Cr3Si (trichromium silicide) [Pm-3n]
functional: r2SCAN
conventional cell volume: 91.68 Å³
number of formula units Z: 2

Ba4Zn2As3P [Cm]
functional: r2SCAN
volume of the unit cell: 604.5 Å³
number of formula units Z: 2

Cd2HgZn3Se6 [P3m1]
functional: MACE-MPA-0+D3(BJ) (machine-learned potential)
conventional cell volume: 309.5 Å³
number of formula units Z: 1

SiGeC2 [P-4m2]
functional: r2SCAN
unit cell volume: 88.85 Å³
number of formula units Z: 2
volume per atom: 11.11 Å³

W2ReS3Se3 [Cm]
functional: rVV10
volume of the conventional unit cell (18 atoms): 356.8 Å³
volume per atom: 19.82 Å³

WMo2GeSi5 [Cm]
functional: r2SCAN
cell volume: 246.1 Å³
number of formula units Z: 2

Zr3Ga [Pm-3n]
functional: MACE-MPA-0 (machine-learned potential)
unit-cell volume: 162.0 Å³
number of formula units Z: 2

RbEuZnSe3 [Cmcm]
functional: r²SCAN+rVV10
unit-cell volume (24 atoms): 697.2 Å³
volume per atom: 29.05 Å³

RbCsO6 [Cmmm]
functional: r2SCAN
unit cell volume (16 atoms): 315.1 Å³

Eu2HfO4 [I4/mmm]
functional: r²SCAN+rVV10
cell volume: 207.6 Å³
number of formula units Z: 2
volume per atom: 14.83 Å³

CsK2Br3 [Immm]
functional: mBEEF
cell volume V (Z = 2): 496.2 Å³

Pt5Cu2 [C2/c]
functional: r2SCAN
cell volume V (28 atoms): 402.6 Å³
volume per atom: 14.38 Å³

MgSO4 (anhydrous magnesium sulfate) [Cmcm]
functional: PET-OMat-S (machine-learned potential)
volume of the conventional unit cell: 276.7 Å³
number of atoms in the cell: 24

TiMoN2 [P6_3/mmc]
functional: PBEsol
cell volume V (8 atoms): 76.95 Å³
volume per atom: 9.619 Å³

Ag2HgGeSe2Te2 [Fmm2]
functional: r2SCAN
cell volume V (32 atoms): 942.2 Å³
volume per atom: 29.44 Å³

Rh2NiAl3 [P4/mmm]
functional: HSE12s
conventional cell volume: 75.29 Å³
number of atoms in the cell: 6